DFT results

compound  symmetry  theory  result
CrHfVO6  P4_2nm, No. 102  r2SCAN+U  mean Bader charge (Cr) 1.94 e; mean Bader charge (Hf) 2.73 e; mean Bader charge (V) 2.42 e; mean Bader charge (O) -1.18 e
Ba3ScSb3  P2_1/c, No. 14  r2SCAN+rVV10  mean Bader charge (Ba) 1.32 e; mean Bader charge (Sc) 1.51 e; mean Bader charge (Sb) -1.82 e
Ag4Zn2F9  C2/c, No. 15  r2SCAN  mean Bader charge (Ag) 0.91 e; mean Bader charge (Zn) 1.51 e; mean Bader charge (F) -0.74 e
NiCuZn6  I4/mmm, No. 139  r2SCAN  mean Bader charge (Ni) -0.31 e; mean Bader charge (Cu) -0.14 e; mean Bader charge (Zn) 0.08 e
V4CoIr5  P4/mmm  r2SCAN  mean Bader charge (V) 1.19 e; mean Bader charge (Co) 0.49 e; mean Bader charge (Ir) -1.05 e
SrTaRh2  P4/mmm, No. 123  r2SCAN  mean Bader charge (Sr) 1.20 e; mean Bader charge (Ta) 1.46 e; mean Bader charge (Rh) -1.33 e
CaPdSn4  Cmmm, No. 65  r2SCAN  mean Bader charge (Ca) 1.36 e; mean Bader charge (Pd) -0.74 e; mean Bader charge (Sn) -0.15 e
HfMnAs  Pnma, No. 62  r2SCAN  mean Bader charge (Hf) 1.43 e; mean Bader charge (Mn) 0.19 e; mean Bader charge (As) -1.62 e
Cs3LaBi2Se6  C2/m, No. 12  r2SCAN+rVV10  mean Bader charge (Cs) 0.77 e; mean Bader charge (La) 1.86 e; mean Bader charge (Bi) 1.19 e; mean Bader charge (Se) -1.09 e
Hf4Mn3Ni  P2/m, No. 10  r2SCAN  mean Bader charge (Hf) 0.94 e; mean Bader charge (Mn) -0.78 e; mean Bader charge (Ni) -1.43 e
Sc2MnRu5B2  P4/mbm, No. 127  r2SCAN  mean Bader charge (Sc) 1.59 e; mean Bader charge (Mn) 0.54 e; mean Bader charge (Ru) -0.60 e; mean Bader charge (B) -0.35 e
Sc3Au2Ga3  P-62m, No. 189  r2SCAN  mean Bader charge (Sc) 1.60 e; mean Bader charge (Au) -1.63 e; mean Bader charge (Ga) -0.51 e
Ba5Nb2O10  Cmc2_1, No. 36  r2SCAN  mean Bader charge (Ba) 1.57 e; mean Bader charge (Nb) 2.77 e; mean Bader charge (O) -1.34 e
Sr3Pt3Zn8  Immm, No. 71  r2SCAN  mean Bader charge (Sr) 1.39 e; mean Bader charge (Pt) -1.21 e; mean Bader charge (Zn) -0.07 e
Y4MgTe5  I4/m  r2SCAN+rVV10  mean Bader charge (Y) 1.63 e; mean Bader charge (Mg) 1.60 e; mean Bader charge (Te) -1.63 e
Ag4Au3Zn4  Imm2, No. 44  r2SCAN  mean Bader charge (Ag) 0.00 e; mean Bader charge (Au) -0.52 e; mean Bader charge (Zn) 0.39 e